PBEsol gives tetragonal ZrVC₂ (P4/mmm) a volume of the unit cell of 43.26 Å³ and a number of formula units Z of 1.
r²SCAN predicts that BaCdOSe (P63mc) has a volume of the conventional unit cell (Z = 2) of 203.7 Å³ and a volume per atom of 25.46 Å³.
PET-OMAD-S (machine-learned potential) predicts that orthorhombic CuHf₃C (Cmcm) has a unit cell volume of 322.3 Å³ and a number of atoms in the cell of 20.
r²SCAN predicts that monoclinic PdTa₁₈Ge₁₁ (C2) has a unit cell volume of 990.6 Å³ and a number of formula units Z of 2.
HSE06+D3 predicts that Cu2CoSnS4 (I-42m) (remark: D3 may have made this false) has a unit cell volume (Z = 2) of 305.6 Å³.
PBE+D3(BJ) predicts that CrNbS4 (Cm) has a volume of the conventional unit cell (12 atoms) of 202.3 Å³.
PBEsol gives rhombohedral RuTiO₃ (R3̄) a volume of the unit cell (hexagonal axes) of 305.6 Å³, a number of formula units Z of 6 and a volume per atom of 10.19 Å³.
PBEsol predicts that orthorhombic CdPbSe₂ (Pmc2₁) has a unit-cell volume of 253.7 Å³ and a number of formula units Z of 2.
r²SCAN0 gives cubic perovskite calcium titanate a cell volume of 56.05 Å³, a number of formula units Z of 1 and a volume per atom of 11.21 Å³.
r²SCAN gives cubic Y₄As₃Se (Pm3̄m) a unit cell volume of 195.4 Å³ and a number of formula units Z of 1.
HSE06 gives InAl4P4As (I-4) a unit cell volume (20 atoms) of 436.8 Å³ and a volume per atom of 21.84 Å³.
HSE06 gives tetragonal In₄AuCuSc₆ (I4/mmm) a unit cell volume (24 atoms) of 507.9 Å³.
vdW-DF2 gives diamond cubic Si (Fd-3m) a cell volume (8 atoms) of 169.8 Å³.
LDA gives CsRbScAgF6 (R3) a conventional cell volume (hexagonal axes) of 483.6 Å³ and a number of formula units Z of 3.
r²SCANh gives trigonal HfZnN₂ (P3m1) a unit cell volume (Z = 1) of 48.08 Å³.
r²SCAN predicts that orthorhombic Cu₆Th₅ (Cmmm) has a cell volume V (22 atoms) of 478.7 Å³.
r²SCAN+U+rVV10 predicts that monoclinic MnBF₆ (P2₁) has a volume of the conventional unit cell of 188.3 Å³ and a number of formula units Z of 2.
r²SCAN+rVV10 predicts that cubic SnSr₃Se₄ (I4₁32) has a conventional cell volume (Z = 8) of 1903 Å³.
revPBE predicts that trigonal Al₂GaYN₄ (P3m1) has a unit-cell volume of 104.1 Å³ and a number of formula units Z of 1.
PBE gives cubic InRh₂Ce (Fm3̄m) a unit cell volume of 307.7 Å³ and a number of formula units Z of 4.
PET-OMAD-S+D3(BJ) (machine-learned potential) gives cubic Li₄Tl₃NaS₄ (P4̄3m) a cell volume V (Z = 1) of 272.7 Å³ and a volume per atom of 22.73 Å³.
r²SCAN+U predicts that monoclinic PtNiO₃ (P2₁/c) has a volume of the unit cell (Z = 4) of 203.0 Å³.
r²SCAN gives orthorhombic platinum diantimonide (Pnnm) a unit cell volume (Z = 2) of 142.9 Å³.
LDA+U gives trigonal VLi₂F₆ (P3̄1m) a volume of the unit cell (9 atoms) of 85.55 Å³ and a volume per atom of 9.505 Å³.